Calculations on trigonal HgCd₅Se₂Te₄ [P3m1] with r2SCAN (remark: without LO-TO splitting) yield a top zone-centre optical mode of 185 cm-1.
With r²SCAN+rVV10, we obtain for a film of PrHg(110) on GeSb₂Te₄(0001) (remark: this method failed a lab check: work of separation) a work of separation per unit area of 1.41 J m⁻².
Calculations on orthorhombic Cs₂RbAlAs₂ (cesium rubidium aluminum arsenide) [Ibam] with r²SCAN+rVV10 yield an E_hull of 1 meV/atom, an E_coh per atom of 2.72 eV/atom and a density of 4.15 g cm⁻³.
Calculations on tetragonal La₂Pt₄SnSb₃ (lanthanum platinum tin antimonide) [P4̄m2] with r2SCAN yield a density of 11.2 g cm⁻³.